formula	symmetry	case	theory	remark	result
CoMnB₃	Cmcm	-	r²SCAN, from the optical spectrum	-	plasma energy of the free electrons 2.93 eV
Ru₂Ir₃Cr	Amm2	-	SevenNet-0 (machine-learned potential)	-	volume 13.8 Å³/atom
MoZnCa₂N₄	Pmn2₁	-	DFT (r2SCAN)	-	largest Pockels coefficient 1.89 pm/V; largest n3r 25.2 pm/V; largest n3r over the permittivity along the field 1.95 pm/V
amorphous Ga2O3	-	electrons trapped by the film itself	hybrid DFT (HSE06)	this method missed its lab check; a learned potential made the glass	standard deviation over sites of the vertical level above valence band (charge -2 to -1) 0.75 eV
Ru₂YGeSi	-	(100) surface slab, about 8 Å thick, with Fe for the outermost Ru	PBEsol+DMFT	-	largest lasting moment of a d shell in the paramagnet 1.992 μB; largest instantaneous moment of a d shell 2.345 μB
AuPtMg₆	R-3m	-	DFT (r2SCAN)	-	formation energy -0.44 eV/atom
LuRbO₂	R-3m	F(O)	r²SCAN with HSE06 band edges	further charges may be stable	transition level below conduction band (+1/0) 0.04 eV
VAg₃S₂Se₂	Cmm2	-	hybrid DFT (HSE06)	-	computed smallest direct gap 1.831 eV; hole mass (harmonic mean over directions) 0.660 m_e
Zr₃Sr₅F₂₂	P2₁2₁2	-	hybrid DFT (HSE06)	-	computed band gap 7.83 eV
PbSi₄C	Imm2	-	PET-OMat-S (machine-learned potential)	-	lowest optical phonon at the zone centre (negative if imaginary) 79.40 cm⁻¹
Cu₂MgSrSi₂	P-3m1	-	DFT (r2SCAN)	-	shear modulus 51.6 GPa; Young's modulus 126 GPa; Poisson ratio 0.22; density 4.48 g/cm³; hydrostatic bulk modulus 74.5 GPa; universal anisotropy index 0.53
In₆MgCa	P-6m2	-	DFT (r2SCAN)	-	states at the Fermi level 0.45 per eV per atom
TlSbF6	R-3m	-	hybrid DFT (HSE06)	-	computed band gap 5.64 eV
SrGaF5	C2/c	holes	HSE06 + SOC	The holes are so heavy that they may hop rather than move in bands, which the calculation assumes	Seebeck coefficient at 900 K (doping 1e+18 per cm³) 904 μV/K; Seebeck coefficient at 900 K (doping 1e+19 per cm³) 705 μV/K; Seebeck coefficient at 900 K (doping 1e+20 per cm³) 507 μV/K; Seebeck coefficient at 900 K (doping 1e+21 per cm³) 308 μV/K
Au3Cu	Pm-3m	+2% biaxial strain in the (110) plane	hybrid DFT (HSE06)	-	lowest optical phonon at the zone centre (negative if imaginary) 74.51 cm⁻¹
NbFeTe₃	P2₁/m	at 300 K	r²SCAN+rVV10	-	lattice thermal conductivity 4.3 W/(m K); isotopically pure lattice thermal conductivity 4.4 W/(m K); lattice thermal conductivity in 100 nm grains 2.8 W/(m K); lattice thermal diffusivity 2.9 mm²/s; isochoric heat capacity 1.48 MJ/(m³ K); heat capacity weighted anharmonic linewidth percent of frequency 1.2
Cu3Au-type PbPt₃	-	-	HSE06 + SOC	-	undoped conductivity over relaxation time (300 K) 33 ×10¹⁸ per Ω m s; undoped conductivity over relaxation time (600 K) 41 ×10¹⁸ per Ω m s; undoped conductivity over relaxation time (900 K) 52 ×10¹⁸ per Ω m s
V₃OI₇	P3m1	-	hybrid DFT (HSE06)	-	computed least direct gap 1.26 eV
(001)-oriented Ga₂NiBa surface	Cmcm	7.1 Å film	DFT (r2SCAN)	-	mean distance to the nearest neighbour 2.573 Å; distance between the film's outermost nuclei 5.664 Å; shortest distance between two atoms 2.353 Å
WP2	Cmc21	holes	r²SCAN + SOC	The undoped crystal's own electrons and holes change the coefficient by 10 μV/K or more up to 10²¹ per cm³ at 300 K, up to 10²¹ at 600 K and up to 10²¹ at 900 K, and the second set's often at heavier doping and lower temperature too. Those values hang on the overlap, and on giving electrons and holes the same relaxation time. r2SCAN can close a real gap. HSE06 gives these bands no gap	Seebeck coefficient at 600 K (doping 1e+18 per cm³) 1 μV/K; Seebeck coefficient at 600 K (doping 1e+19 per cm³) 1 μV/K; Seebeck coefficient at 600 K (doping 1e+20 per cm³) 2 μV/K; Seebeck coefficient at 600 K (doping 1e+21 per cm³) 2 μV/K
Zn₂SnO₆C	P2/m	-	PET-MAD, harmonic, on a structure that the potential relaxed and DFT didn't	-	lowest optical phonon at Γ (negative if imaginary) by a learned potential -23 cm⁻¹; highest phonon at Γ without the LO shift by a learned potential 1664 cm⁻¹; lowest phonon among the waves that double the cell (negative if imaginary) by a learned potential -23 cm⁻¹; most imaginary phonon (negative, or 0 if there is none) by a learned potential -23 cm⁻¹; top of the phonon spectrum by a learned potential 1664 cm⁻¹
BiMgS₂I	C2/m	-	DFT (r2SCAN)	-	formation energy -0.99 eV/atom
Ti₃Se₄	P6₃/m	N(Se) (6-fold site), 1 in 16	DFT-PBEsol	doubtful: the average over energy may be far from the value at the Fermi level itself, and can even change the other way	density of states within about 0.4 eV of the Fermi level 0.568 states/eV per atom
α-strontium phosphate	R-3m	negative charge carriers (e⁻)	r²SCAN + SOC	-	Seebeck coefficient at 900 K (doping 1e+18 per cm³) -681 μV/K; Seebeck coefficient at 900 K (doping 1e+19 per cm³) -484 μV/K; Seebeck coefficient at 900 K (doping 1e+20 per cm³) -298 μV/K; Seebeck coefficient at 900 K (doping 1e+21 per cm³) -142 μV/K